Calculated properties

## Au4SnSb2 (C2/c)
r²SCAN results
resistivity times mean free path along worst axis: 26.4 ×10⁻¹⁶ Ω m²

## Zn9Mg2Ca (R-3m, rhombohedral)
r²SCAN results
resistivity times mean free path along worst axis: 16.0 ×10⁻¹⁶ Ω m²

## Sr2AuSn (P4/mmm)
r²SCAN results
resistivity times mean free path along worst axis: 62.9 ×10⁻¹⁶ Ω m²

## Y4Si2C (C2/m)
r²SCAN results
resistivity times mean free path along worst axis: 74.9 ×10⁻¹⁶ Ω m²
spin polarisation of current: 62 %